Crystal  Symmetry  Method  Result
V₅W₄Cr  P4/mmm, tetragonal  DFT (r2SCAN)  Cr spin moment magnitude (with SOC) 1.55 μB; net spin moment μ_S from a spin-orbit calculation 0.37 μB per formula unit
Tl₄PbPu₃O₁₂  Im-3m, cubic  DFT (r2SCAN)  Pu spin moment magnitude (with SOC) 1.80 μB; net spin moment μ_S from a spin-orbit calculation 5.64 μB per formula unit
Ag₆TeF₁₂  R-3, rhombohedral  DFT (r2SCAN)  Ag spin moment magnitude (with SOC) 0.20 μB; net spin moment μ_S from a spin-orbit calculation 1.93 μB per formula unit
Rb₆NpO₆  R-3, rhombohedral  r²SCAN+U  Np spin moment magnitude (with SOC) 1.02 μB; net spin moment μ_S from a spin-orbit calculation 0.95 μB per formula unit
AgBi2US6  R3  r²SCAN+rVV10  U spin moment magnitude (with SOC) 1.10 μB
monoclinic UMo₅O₁₆  -  r²SCAN+U  U spin moment magnitude (with SOC) 0.87 μB
Gd₃AuO₆  P-1, triclinic  DFT (r2SCAN)  Gd spin moment magnitude (with SOC) 6.81 μB
Bi₂ZnCrO₆  Cm, monoclinic  r²SCAN+U  Cr spin moment magnitude (with SOC) 1.60 μB
Li3CeTh2Se6  C2/m  DFT (r2SCAN)  Ce spin moment magnitude (with SOC) 1.08 μB
TlBaPb₂Cl₈  Pmmm, orthorhombic  r²SCAN+rVV10  Tl spin moment magnitude (with SOC) 0.27 μB
Li2PuGeSe4  P2/m  DFT (r2SCAN)  Pu spin moment magnitude (with SOC) 4.08 μB
Gd₃Mg₂Au₃In  Amm2, orthorhombic  DFT (r2SCAN)  Gd spin moment magnitude (with SOC) 7.15 μB
TlU(PO₄)₂  P-3m1, trigonal  r²SCAN+U  U spin moment magnitude (with SOC) 0.82 μB; net spin moment μ_S from a spin-orbit calculation 0.93 μB per formula unit
Ni₇PdPt₃  P1, triclinic  DFT (r2SCAN)  Ni spin moment magnitude (with SOC) 0.89 μB; Pd spin moment magnitude (with SOC) 0.27 μB; Pt spin moment magnitude (with SOC) 0.35 μB; net spin moment μ_S from a spin-orbit calculation 6.97 μB per formula unit
Co₂IrAl₄  R-3m, rhombohedral  DFT (r2SCAN)  Co spin moment magnitude (with SOC) 0.53 μB
Li₂PaMoO₆  P-1, triclinic  DFT (r2SCAN)  Mo spin moment magnitude (with SOC) 0.48 μB; net spin moment μ_S from a spin-orbit calculation 0.99 μB per formula unit